DFT results

Calculations on Cu5 Rh7 in P3m1, no. 156 with BLYP (remark: doubtful: it includes the strain energy of another functional's geometry) yield a formation energy of 0.1 eV/atom.
With r²SCAN, we obtain for Cu4 Te4 Ti1 in I-42m, no. 121 a formation energy of -0.4 eV/atom.
With r²SCAN, we obtain for Cs1 O2 Sc1 in P6_3/mmc, no. 194 a formation energy of -2.8 eV/atom.
Calculations on Al9 Eu5 in R-3m, no. 166 with r²SCAN yield a formation energy of -0.4 eV/atom.
With r²SCAN, we obtain for half-Heusler TmNiSb a formation energy of -1.0 eV/atom.
With HSE, we obtain for Al1 Hf1 Ni1 Pd1 in F-43m, no. 216 (remark: doubtful: it includes the strain energy of another functional's geometry) a formation energy of -0.8 eV/atom.
With r²SCAN, we obtain for Cd3HgZn4S8 in R3m a formation energy of -0.8 eV/atom.
Calculations on Ge3As4 in P-43m with r²SCAN yield a formation energy of 0.0 eV/atom.
With r2SCAN+SOC, we obtain for Hf2 Rh3 Ru1 Zr2 in P1, no. 1 (remark: doubtful: it includes the strain energy of another functional's geometry) a formation energy of -0.8 eV/atom.
Calculations on C6H13NO2 in P1 with r2SCAN+rVV10 yield a formation energy of -0.4 eV/atom.
With r2SCAN+D3(BJ), we obtain for H1 I1 Te1 Ti1 in R3m, no. 160 a formation energy of -0.8 eV/atom.
Calculations on Al1 Tm1 Zn1 in P6_3/mmc, no. 194 with GGA-PBEsol yield a formation energy of -0.4 eV/atom.
Calculations on Cd1 Ge1 In1 Se4 Tl1 in I222, no. 23 with r²SCAN yield a formation energy of -0.5 eV/atom.
Calculations on Mo4 Rh1 V5 in P4/mmm, no. 123 with PET-OMat-S (machine-learned potential) yield a formation energy of -0.2 eV/atom.
Calculations on LaCuInGa2 in Imm2 with BEEF-vdW yield a formation energy of -0.5 eV/atom.
With r2SCAN+rVV10, we obtain for Ba2 Ge1 S4 in Pnma, no. 62 a formation energy of -1.7 eV/atom.